formula & space group & theory & result \\
\hline
Sc4Ir2Zn & R-3m & PET-OMAD-S (machine-learned potential) & unit cell volume (hexagonal axes) 388.6 Å³; number of atoms in the cell 21 \\
InNi2SbSn2 & R-3m & PBEsol & unit cell volume (hexagonal axes) 713.5 Å³; number of formula units Z 6; volume per atom 19.82 Å³ \\
Ca2N2Ni & I4/mmm & r²SCAN & unit cell volume 152.8 Å³; number of atoms in the cell 10 \\
BiGaO4 & P3_121 & PET-OMAD-S (machine-learned potential) & unit cell volume (Z = 3) 276.1 Å³ \\
alpha-Na2S2 & - & r²SCAN & unit cell volume 267.5 Å³; number of atoms in the cell 12 \\
Pb3SSeTe & C2 & PBEsol & unit cell volume 348.5 Å³; number of formula units Z 2 \\
CuLa3PbS7 & P6_3 & PBEsol & unit cell volume (Z = 2) 547.2 Å³; volume per atom 22.80 Å³ \\
Zn3In2N4 & I4/mmm & r²SCAN & unit cell volume 257.4 Å³; number of atoms in the cell 18 \\
Mg4SeTe3 & P-4m2 & PBE & unit cell volume 259.0 Å³; number of formula units Z 1; volume per atom 32.37 Å³ \\
Cd4PbSTe4 & R3m & PET-OMAD-S (machine-learned potential) & unit cell volume (hexagonal axes) 1022 Å³; number of formula units Z 3 \\
CaAg3Al2 & Cmmm & r²SCAN & unit cell volume (12 atoms) 234.4 Å³ \\
HfNb3O8 & Pmmm & r²SCAN & unit cell volume 143.9 Å³; number of formula units Z 1 \\